First-principles data

strontium yttrium tin sulfide (Sr₂Y₂Sn₂S) [I4/mmm] by r²SCAN → density of states at the Fermi level with spin-orbit coupling 0.17 per eV per atom